DFT results

| Formula | Symmetry | Case | Theory | Remark | Sommerfeld coefficient γ [mJ/(mol K²)] | expt. |
|---|---|---|---|---|---|---|
| Pt3Ni2 | C2/m, monoclinic | - | PBEsol+DMFT | - | 34.975 | - |
| Fe6BSi2 | P-62m, hexagonal | - | PBEsol+DMFT | - | 221.67 | - |
| Sn3VS7Te | P3m1 | on the lattice of Sn3ZrS7Te | PBEsol+DMFT | - | 63.10 | - |
| MoNiAu2 | P4mm | - | PBEsol+DMFT | - | 8.428 | - |
| PdAgO2 | Pmmm, orthorhombic | -1% biaxial strain in the (001) plane | PBEsol+DMFT | - | 5.020 | - |
| TiMoS2Te2 | P3m1, trigonal | - | PBEsol+DMFT | - | 7.194 | - |
| Co5Al4Si | P4/mmm, tetragonal | - | PBEsol+DMFT | - | 23.56 | - |
| Co3Pt2Cu2 | C2/m, monoclinic | - | PBEsol+DMFT | - | 128.87 | - |
| RuRh2Co | P4/mmm, tetragonal | (110) surface plane, 3.7 Å film | PBEsol+DMFT | - | 122.04 | - |
| Zr2VTe6 | C2/m, monoclinic | - | PBEsol+DMFT | - | 68.040 | - |
| Al2HfVN4 | R3m | - | PBEsol+DMFT | - | 6.256 | - |
| Zr2VS4Te2 | Cm, monoclinic | +4.5% shear strain between [010] and [001] | PBEsol+DMFT | - | 39.420 | - |
| LaCoCuSi2 | P4/nmm, tetragonal | - | PBEsol+DMFT | - | 8.810 | - |
| PdCo6 | C2/m, monoclinic | - | PBEsol+DMFT | - | 138.74 | - |
| Co2PtCu | Pmmm, orthorhombic | - | PBEsol+DMFT | - | 79.28 | - |
| Hf3Zr3VBi2 | P-62m | - | PBEsol+DMFT | - | 24.057 | - |
| TiV2Sb | P42/mmc | - | PBEsol+DMFT | - | 19.864 | - |
| Nb2Pd | Fmmm | -0.5% biaxial strain in the (100) plane | PBEsol+DMFT | - | 5.223 | - |
| TiAl2Si | Cmcm | - | PBEsol+DMFT | - | 3.592 | - |
| TaCo | Pm-3m, cubic | - | PBEsol+DMFT | not the ground state | 15.390 | - |
| TaNbSi2C4 | P3m1, trigonal | - | PBEsol+DMFT | - | 7.320 | - |
| FeCuGa2 | P4/mmm, tetragonal | +1.2% uniaxial strain along [001] | PBEsol+DMFT | - | 28.348 | - |
| Ta4Cr | R-3m, rhombohedral | - | PBEsol+DMFT | - | 16.540 | - |
| trinickel phosphide (Ni3P) | Cmcm, orthorhombic | - | PBEsol+DMFT | - | 4.960 | Ni3P (I-4): Sommerfeld coefficient = 5.76 mJ/(mol K²) (single crystal) |